First-principles data

At the r²SCAN+rVV10 level, FrRbAg2Te2 (P-3m1) shows an energy above hull of 0.0 meV/atom, a density of 6.05 g/cm³ and a formation energy with spin-orbit coupling of -0.733 eV/atom.
According to hybrid DFT (HSE06), Na4Y3US8 (R-3m) has a calculated band gap of 1.04 eV.